DFT results

## rhenium aluminum silicide (ReAlSi) (space group #123)
r²SCAN results
unit cell volume (Z = 2): 80.82 Å³

## FeSi-type PdGa
AM05 results
unit cell volume: 115.7 Å³
number of atoms in the cell: 8

## ZnAlGeN3 (space group Pna21)
r²SCAN results
cell volume V: 529.0 Å³
number of formula units Z: 8

## barium titanium phosphide (BaTiP$_2$) (space group #129)
PBEsol results
conventional cell volume (Z = 2): 196.1 Å³
volume per atom: 24.51 Å³

## NiIn2 (space group I4/mcm)
r²SCAN results
cell volume: 222.2 Å³
number of atoms in the cell: 12

## Zn$_2$PBr (space group #156)
rev-vdW-DF2 results
unit cell volume: 96.08 Å³
number of atoms in the cell: 4

## Ga$_2$In$_4$P$_5$As (space group #156)
GFN1-xTB (tight binding) results
conventional cell volume: 300.1 Å³
number of atoms in the cell: 12

## TaRh$_2$ intermetallic (space group #141)
r²SCAN results
unit cell volume: 357.4 Å³
number of atoms in the cell: 24

## SrGa2S4 (space group I422)
r2SCAN+D3(BJ)-ATM results
volume of the unit cell: 326.9 Å³
number of atoms in the cell: 14

## Ba$_2$IrCu intermetallic (space group #38)
r²SCAN results
cell volume V: 237.3 Å³
number of formula units Z: 2

## SiO2 (space group C2/c)
PBE results
unit cell volume: 373.9 Å³
number of atoms in the cell: 24

## CsRbAu2S4 (space group P4/m)
r2SCAN+rVV10 results
unit cell volume: 217.8 Å³
number of atoms in the cell: 8

## strontium calcium telluride (Sr$_2$CaTe$_3$) (space group #164)
SOGGA results
unit cell volume: 204.8 Å³
number of atoms in the cell: 6

## TaON (space group Pca21)
r²SCAN results
unit-cell volume: 124.8 Å³
number of formula units Z: 4
volume per atom: 10.40 Å³

## manganese vanadium oxide (MnVO$_4$) (space group #12)
r2SCAN+U results
volume of the conventional unit cell (24 atoms): 285.6 Å³
volume per atom: 11.90 Å³

## lutetium aluminum hafnium oxide (LuAlHfO$_5$) (space group #38)
MACE-MPA-0 (machine-learned potential) results
volume of the conventional unit cell: 423.5 Å³
number of atoms in the cell: 32
volume per atom: 13.23 Å³

## S3SrTe (space group No. 62)
r2SCAN+rVV10 results
unit cell volume: 527.0 Å³
number of atoms in the cell: 20

## ZrTi$_4$InGaC$_3$ (space group #160)
r²SCAN results
conventional cell volume (hexagonal axes): 426.0 Å³
number of formula units Z: 3

## tristrontium aluminate (space group #139)
rigid-ion Morse (force field) results
unit-cell volume: 287.1 Å³
number of formula units Z: 2

## TiZr4 (space group I4/m)
HSE06 results
cell volume: 221.1 Å³
number of atoms in the cell: 10
volume per atom: 22.11 Å³

## radium copper oxide (RaCu$_2$O$_2$) (space group #141)
r²SCAN results
unit cell volume (20 atoms): 349.4 Å³
volume per atom: 17.47 Å³

## CaPtOF$_2$ (space group #25)
r²SCAN results
volume of the unit cell: 1068 Å³
number of formula units Z: 16

## titanium tantalum germanide (Ti$_4$TaGe$_3$) (space group #140)
r²SCAN results
unit cell volume: 516.2 Å³
number of formula units Z: 4

## LaCu$_2$GeSi (space group #107)
AM05 results
cell volume: 170.8 Å³
number of atoms in the cell: 10